First-principles data

trigonal NaSr$_{3}$Mn$_{4}$O$_{12}$ (space group No. 164); r2SCAN; unit-cell volume 229.0 Å³; number of formula units Z 1; volume per atom 11.45 Å³
Lu2AgTaO6 (space group R3); r2SCANh; unit-cell volume (hexagonal axes, 30 atoms) 405.0 Å³
bütschliite K$_{2}$Ca(CO$_{3}$)$_{2}$; r2SCAN; unit-cell volume (hexagonal axes, 33 atoms) 451.1 Å³
triclinic Zn$_{3}$CdBi$_{2}$P$_{2}$N$_{8}$ (space group No. 1); HSE06; unit-cell volume 204.7 Å³; number of formula units Z 1
MgZnGa6 (space group P4/mmm); r2SCAN; unit-cell volume 139.0 Å³; number of formula units Z 1; volume per atom 17.38 Å³
Ba2N2H (space group C2/c); PBEsol; unit-cell volume (20 atoms) 396.9 Å³
RbMgAgTe2 (space group I-4m2); LDA; unit-cell volume 291.5 Å³; number of atoms in the cell 10; volume per atom 29.15 Å³
hexagonal Al$_{3}$BC$_{3}$ (space group No. 194); HSE06; unit-cell volume 158.8 Å³; number of atoms in the cell 14
orthorhombic MoIrGe (space group No. 74); r2SCAN+SOC; unit-cell volume (12 atoms) 178.4 Å³
hexagonal Ti$_{2}$Cr$_{2}$GaC$_{3}$ (space group No. 194); PBEsol; unit-cell volume 166.4 Å³; number of formula units Z 2
trigonal Mo$_{4}$SSe$_{7}$ (space group No. 156); PBE+D3(BJ); unit-cell volume 232.9 Å³; number of formula units Z 1
orthorhombic SrSbF$_{5}$ (space group No. 57); r2SCAN; unit-cell volume (Z = 4) 433.2 Å³
tetragonal NiIn$_{6}$ (space group No. 123); r2SCAN; unit-cell volume (7 atoms) 163.7 Å³
cubic YAl$_{2}$ (space group No. 227); MACE-MPA-0 (machine-learned potential); unit-cell volume (24 atoms) 488.9 Å³
orthorhombic MgLa$_{3}$S (space group No. 47); PBEsol; unit-cell volume (5 atoms) 157.3 Å³
SrCaTi2O6 (space group Imm2); mBEEF; unit-cell volume (20 atoms) 234.4 Å³
triclinic MgGa$_{2}$SSe$_{3}$ (space group No. 1); HSE06; unit-cell volume (Z = 1) 174.0 Å³
tetragonal Y$_{2}$RuZnC (space group No. 123); HSE06; unit-cell volume (Z = 1) 94.36 Å³
trigonal Ga$_{5}$AlAs$_{4}$Sb$_{2}$ (space group No. 156); PBEsol; unit-cell volume (Z = 1) 296.0 Å³
tetragonal ordered ScTiSi$_{0.25}$Ge$_{0.75}$ (space group No. 107); PET-OMAD-S (machine-learned potential); unit-cell volume (24 atoms) 428.8 Å³
cubic YPb$_{3}$ (space group No. 221); HSE06; unit-cell volume 114.1 Å³; number of atoms in the cell 4
rhombohedral Cu$_{3}$Al$_{4}$ (space group No. 166); r2SCAN+D3(BJ); unit-cell volume (hexagonal axes) 282.3 Å³; number of formula units Z 3
tetragonal MgTl$_{2}$SiTe$_{4}$ (space group No. 121); r2SCAN; unit-cell volume (16 atoms) 519.0 Å³
orthorhombic SrCaO$_{2}$ (space group No. 62); PET-OMat-S (machine-learned potential); unit-cell volume 260.1 Å³; number of formula units Z 4; volume per atom 16.26 Å³
trigonal Cu$_{2}$Al$_{7}$ (space group No. 162); PET-OMat-S (machine-learned potential); unit-cell volume (9 atoms) 136.1 Å³
orthorhombic HfZr$_{3}$N$_{4}$ (space group No. 44); r2SCAN; unit-cell volume 191.1 Å³; number of formula units Z 2
tetragonal Ba$_{2}$GeO$_{4}$ (space group No. 139); r2SCAN+U; unit-cell volume 208.0 Å³; number of formula units Z 2
orthorhombic Sn$_{3}$C (space group No. 44); r2SCAN+SOC; unit-cell volume (16 atoms) 418.1 Å³
hexagonal-diamond Ge (space group P63/mmc); PBEsol; unit-cell volume (4 atoms) 91.12 Å³
TiRh3 (space group Pm-3m); PBEsol; unit-cell volume 54.84 Å³; number of formula units Z 1
orthorhombic Sn$_{2}$ZrTiO$_{6}$ (space group No. 38); MACE-MPA-0 (machine-learned potential); unit-cell volume 290.3 Å³; number of formula units Z 2
rutile GeO2 (space group P42/mnm); LDA; unit-cell volume (6 atoms) 55.41 Å³